DFT results

We ran r2SCAN on YPaSb₂ (space group P4/nmm) and found that its unit cell volume (8 atoms) is 241.2 Å³.
We ran optB86b-vdW on Si (space group C2/m) and found that its unit cell volume (16 atoms) is 337.0 Å³.
When YBi₂ (space group Cmce) is calculated with PET-MAD-S 1.6 (machine-learned potential), the unit cell volume (24 atoms) is 731.7 Å³ and the volume per atom is 30.49 Å³.
We ran r2SCAN on AcSbTe (space group P4/nmm) and found that its unit cell volume is 206.0 Å³, its number of atoms in the cell is 6 and its volume per atom is 34.34 Å³.